Calculated properties

compound	space group	method	volume [Å³/atom]
RaSi2S5	I-42d	DFT (r2SCAN)	26.3
ordered In0.6Ga0.4Sb	I-4m2	DFT (r2SCAN)	32.6
AlGe	P4/mmm	DFT (r2SCAN)	19.2
ordered BaPd2In0.5Ga1.5	P-4m2	DFT (r2SCAN)	22.0
InCaBr3	R3m	hybrid DFT (HSE06)	38.2
Ge2H2Cl4	P2_1/c	rVV10	22.7
ordered Ta0.5Nb0.5W3	Imm2	DFT (PBEsol)	16.1
MgB2C2	Pnnm	DFT (r2SCAN)	9.2